Computed values

formula; space group; functional; remark; result
trigonal InScMo2O8; P-3m1; TM; -; "unit cell volume 209.8 Å³; number of formula units Z 1"
tetragonal Ba2HfPbO6; P4/mmm; DFT-LDA; -; "unit cell volume (10 atoms) 145.4 Å³; volume per atom 14.54 Å³"
monoclinic Ca2GaGeN; P21/m; r²SCAN; -; "unit cell volume 216.6 Å³; number of formula units Z 2"
monoclinic Fe3CoB4; Pm; GGA-PBE; -; "unit cell volume (8 atoms) 63.32 Å³; volume per atom 7.915 Å³"
rock-salt titanium(IV) carbide; -; GGA-PBEsol; -; "unit cell volume 79.21 Å³; number of atoms in the cell 8; volume per atom 9.902 Å³"
trigonal AuSnAs; P3m1; rMS-RPBEl; -; unit cell volume (Z = 1) 65.27 Å³
D03 triiron silicide; -; HSE; doubtful; unit cell volume (Z = 4) 190.6 Å³
rhombohedral NaZr4S8; R-3m; r²SCAN; -; unit cell volume (hexagonal axes, Z = 3) 952.4 Å³
rhombohedral Cu3TaS3Te; R3m; TM; -; "unit cell volume (hexagonal axes) 505.5 Å³; number of formula units Z 3; volume per atom 21.06 Å³"
monoclinic BaMgS2; P21/c; r²SCAN+rVV10; -; "unit cell volume 405.4 Å³; number of atoms in the cell 16"
cubic MnNiGeSn; F-43m; AM05; -; "unit cell volume (16 atoms) 253.7 Å³; volume per atom 15.85 Å³"
CsMn(SeO4)2; C2/m; r²SCAN; -; "unit cell volume (Z = 2) 410.4 Å³; volume per atom 17.10 Å³"
orthorhombic LiTi2Cl6; Fdd2; GGA-PBE; -; "unit cell volume 1580 Å³; number of formula units Z 8; volume per atom 21.95 Å³"
rhombohedral Li2TaNbO6; R3; PET-MAD-S 1.6 (machine-learned potential); -; "unit cell volume (hexagonal axes) 314.9 Å³; number of formula units Z 3; volume per atom 10.50 Å³"
delta-niobium(III) nitride; -; RPBE; -; "unit cell volume 87.60 Å³; number of atoms in the cell 8; volume per atom 10.95 Å³"
orthorhombic Ba2Pd3P3; Immm; r²SCAN; -; unit cell volume (Z = 4) 664.9 Å³
tetragonal ScTiCo2; I4/mmm; r²SCAN; doubtful; "unit cell volume 114.8 Å³; number of atoms in the cell 8; volume per atom 14.35 Å³"
rhombohedral carbonyl sulphide; R3m; HSE06+D3; -; "unit cell volume (hexagonal axes) 206.0 Å³; number of formula units Z 3"
r-boron nitride; R3m; optB88-vdW; -; "unit cell volume (hexagonal axes, Z = 3) 53.75 Å³; volume per atom 8.958 Å³"
tetragonal HfPtCuIn; P4/nmm; r²SCAN; -; "unit cell volume 142.1 Å³; number of formula units Z 2"
Ca2TiRuO6; P21/c; r²SCAN; -; unit cell volume (20 atoms) 224.8 Å³
orthorhombic Ca2Zr2SO5; Pmn21; SevenNet-l3i5 (machine-learned potential); -; "unit cell volume 297.7 Å³; number of atoms in the cell 20"
Sr2ScRuO6; P21/c; r²SCAN; -; unit cell volume (Z = 2) 253.2 Å³
cubic Sr2ZrAlO6; Fm-3m; r²SCAN; -; "unit cell volume 498.9 Å³; number of atoms in the cell 40; volume per atom 12.47 Å³"
monoclinic SnGeO2; Cm; vdW-DF-cx; -; "unit cell volume 256.8 Å³; number of formula units Z 4"
rhombohedral CBiO3; R-3m; HSE06+D3; -; "unit cell volume (hexagonal axes, Z = 6) 415.4 Å³; volume per atom 13.85 Å³"
tetragonal Nb3Au2; I4/mmm; HSE; -; "unit cell volume 175.3 Å³; number of formula units Z 2"
ZrMoS4; P-6m2; r²SCAN+D3(BJ); -; "unit cell volume 120.1 Å³; number of formula units Z 1"
tetragonal ZrRu2IrB; P4/mmm; r²SCAN; -; "unit cell volume 69.45 Å³; number of formula units Z 1"
monoclinic Mg2AgInSe4; Cm; SG4; -; "unit cell volume 424.4 Å³; number of formula units Z 2"
triclinic TiGe6NbMoF24; P-1; r²SCAN+U+rVV10; -; "unit cell volume 953.7 Å³; number of atoms in the cell 66"
tetragonal KSr2Cl5; I4/mcm; r²SCAN+rVV10; -; "unit cell volume (Z = 4) 856.6 Å³; volume per atom 26.77 Å³"